rev-vdW-DF2 run on Sc3SbI6 [P-6] finished: unit cell volume = 384.9 Å³, number of formula units Z = 1